the UPd₂Si₂ (101) surface (I4/mmm) was studied in r2SCAN, where its surface energy γ equals 1.67 J m⁻².
Within r2SCAN, RuPt₄ (R3̄m) is found to have a calculated band gap including spin-orbit coupling of 0.00 eV.